compound & symmetry & theory & result \\
\hline
monoclinic Ca3Cu2NiP4O16 & P2_1 & r2SCAN+U & EFG V_zz (Ni) 5.95 ×10²¹ V/m²; η of the EFG at Ni 0.80; Ni NQCC (absolute value) 23.3 MHz; highest nuclear quadrupole resonance frequency of nickel 12.8 MHz \\
rhombohedral AgSr2O2F & R-3m & r2SCAN & EFG V_zz (O) 8.51 ×10²¹ V/m²; η of the EFG at O 0.00; O NQCC (absolute value) 5.27 MHz; highest nuclear quadrupole resonance frequency of oxygen 1.58 MHz; EFG V_zz (F) -1.72 ×10²¹ V/m²; η of the EFG at F 0.00 \\
TiV4Mo5 & P4/mmm & r2SCAN & EFG V_zz (Ti) 0.29 ×10²¹ V/m²; η of the EFG at Ti 0.00; Ti NQCC (absolute value) 1.72 MHz; highest nuclear quadrupole resonance frequency of titanium 0.368 MHz \\
tetragonal USr2NaF8 & I4/mmm & r2SCAN+U & EFG V_zz (Na) 0.092 ×10²¹ V/m²; η of the EFG at Na 0.00; Na NQCC (absolute value) 0.231 MHz; highest nuclear quadrupole resonance frequency of sodium 0.115 MHz; EFG V_zz (Sr) -0.65 ×10²¹ V/m²; η of the EFG at Sr 0.00 \\
monoclinic FrNbAs2O8 & C2/m & r2SCAN & EFG V_zz (Fr) 9.90 ×10²¹ V/m²; η of the EFG at Fr 0.75; EFG V_zz (Nb) 3.19 ×10²¹ V/m²; η of the EFG at Nb 0.51; Nb NQCC (absolute value) 24.7 MHz; highest nuclear quadrupole resonance frequency of niobium 4.03 MHz \\
orthorhombic potassium chlorate (KClO3) & Pnma & r2SCAN & EFG V_zz (K) -0.99 ×10²¹ V/m²; η of the EFG at K 0.56; K NQCC (absolute value) 1.44 MHz; highest nuclear quadrupole resonance frequency of potassium 0.758 MHz; EFG V_zz (Cl) -28.1 ×10²¹ V/m²; η of the EFG at Cl 0.01 \\
LaNiP2 & I-4m2 & r2SCAN & EFG V_zz (La) 0.66 ×10²¹ V/m²; η of the EFG at La 0.00; La NQCC (absolute value) 3.30 MHz; highest nuclear quadrupole resonance frequency of lanthanum 0.707 MHz; EFG V_zz (Ni) 1.57 ×10²¹ V/m²; η of the EFG at Ni 0.00 \\
monoclinic RhLa2CaO6 & P2_1/c & r2SCAN & EFG V_zz (Ca) -0.81 ×10²¹ V/m²; η of the EFG at Ca 0.71; Ca NQCC (absolute value) 0.801 MHz; highest nuclear quadrupole resonance frequency of calcium 0.163 MHz; EFG V_zz (La) -12.0 ×10²¹ V/m²; η of the EFG at La 0.26 \\
orthorhombic MgBa2Te3 & Pnma & r2SCAN+rVV10 & EFG V_zz (Mg) -0.164 ×10²¹ V/m²; η of the EFG at Mg 0.24; Mg NQCC (absolute value) 0.788 MHz; highest nuclear quadrupole resonance frequency of magnesium 0.234 MHz \\
Zr6Ge2Si & P-62m & r2SCAN & EFG V_zz (Ge) 6.77 ×10²¹ V/m²; η of the EFG at Ge 0.00; Ge NQCC (absolute value) 32.1 MHz; highest nuclear quadrupole resonance frequency of germanium 5.35 MHz; EFG V_zz (Si) -1.97 ×10²¹ V/m²; η of the EFG at Si 0.00 \\
tetragonal SnBaRb2O4 & I-4 & r2SCAN & EFG V_zz (Ba) 10.2 ×10²¹ V/m²; η of the EFG at Ba 0.00; Ba NQCC (absolute value) 58.0 MHz; highest nuclear quadrupole resonance frequency of barium 29.0 MHz; EFG V_zz (Sn) 8.40 ×10²¹ V/m²; η of the EFG at Sn 0.00 \\
KAgB2Br8 & R-3 & r2SCAN+rVV10 & EFG V_zz (K) -0.101 ×10²¹ V/m²; η of the EFG at K 0.00; K NQCC (absolute value) 0.147 MHz; highest nuclear quadrupole resonance frequency of potassium 0.074 MHz; EFG V_zz (Ag) -1.32 ×10²¹ V/m²; η of the EFG at Ag 0.00 \\
orthorhombic GaInBa2O5 & Imma & r2SCAN & EFG V_zz (Ba) 10.3 ×10²¹ V/m²; η of the EFG at Ba 0.65; Ba NQCC (absolute value) 58.7 MHz; highest nuclear quadrupole resonance frequency of barium 31.3 MHz; EFG V_zz (In) 12.5 ×10²¹ V/m²; η of the EFG at In 0.19 \\
orthorhombic AlNi9B8 & Cmcm & r2SCAN & EFG V_zz (Al) 1.08 ×10²¹ V/m²; η of the EFG at Al 0.02; Al NQCC (absolute value) 3.83 MHz; highest nuclear quadrupole resonance frequency of aluminum 1.15 MHz \\
orthorhombic Pt2Pd2P & Ccc2 & r2SCAN & EFG V_zz (P) -1.30 ×10²¹ V/m²; η of the EFG at P 0.71 \\
MgMnGa2 & P4/mmm & r2SCAN & EFG V_zz (Mg) 0.03 ×10²¹ V/m²; EFG V_zz (Mn) 3.90 ×10²¹ V/m²; η of the EFG at Mn 0.00; Mn NQCC (absolute value) 31.1 MHz; highest nuclear quadrupole resonance frequency of manganese 9.34 MHz; EFG V_zz (Ga) -4.64 ×10²¹ V/m² \\
trigonal Hf2InBa3O9 & P-3m1 & r2SCAN & EFG V_zz (In) -0.48 ×10²¹ V/m²; η of the EFG at In 0.00; In NQCC (absolute value) 8.88 MHz; highest nuclear quadrupole resonance frequency of indium 1.48 MHz; EFG V_zz (Hf) 0.07 ×10²¹ V/m²; η of the EFG at Hf 0.00 \\
V5CrGe2 & P-4m2 & r2SCAN & EFG V_zz (Cr) 1.09 ×10²¹ V/m²; η of the EFG at Cr 0.00; Cr NQCC (absolute value) 3.95 MHz; highest nuclear quadrupole resonance frequency of chromium 1.97 MHz; EFG V_zz (Ge) 1.16 ×10²¹ V/m²; η of the EFG at Ge 0.65 \\
trigonal Ni2LaBaP2 & P-3m1 & r2SCAN & EFG V_zz (P) -2.27 ×10²¹ V/m²; η of the EFG at P 0.00 \\
tetragonal MnEuNH2 & P4/mmm & r2SCAN & EFG V_zz (Mn) -6.98 ×10²¹ V/m²; η of the EFG at Mn 0.03; Mn NQCC (absolute value) 55.7 MHz; highest nuclear quadrupole resonance frequency of manganese 16.7 MHz; EFG V_zz (N) 0.93 ×10²¹ V/m²; η of the EFG at N 0.00 \\
orthorhombic InCa3As2N & Immm & r2SCAN & EFG V_zz (In) -15.5 ×10²¹ V/m²; η of the EFG at In 0.10; In NQCC (absolute value) 289 MHz; highest nuclear quadrupole resonance frequency of indium 48.1 MHz; EFG V_zz (As) 10.9 ×10²¹ V/m²; η of the EFG at As 0.96 \\
trigonal TiPtMnO6 & P-31c & r2SCAN+U & EFG V_zz (Mn) -0.37 ×10²¹ V/m²; η of the EFG at Mn 0.00; Mn NQCC (absolute value) 2.92 MHz; highest nuclear quadrupole resonance frequency of manganese 0.877 MHz; EFG V_zz (Ti) -1.05 ×10²¹ V/m²; η of the EFG at Ti 0.00 \\
tetragonal NaBiMoO8S & I-4 & r2SCAN & EFG V_zz (Na) 0.33 ×10²¹ V/m²; η of the EFG at Na 0.00; Na NQCC (absolute value) 0.828 MHz; highest nuclear quadrupole resonance frequency of sodium 0.414 MHz; EFG V_zz (Bi) -21.4 ×10²¹ V/m²; η of the EFG at Bi 0.00 \\
rhombohedral SnPu3Li3S8 & R-3m & r2SCAN & EFG V_zz (Li) 0.03 ×10²¹ V/m²; EFG V_zz (Sn) -1.61 ×10²¹ V/m²; η of the EFG at Sn 0.00 \\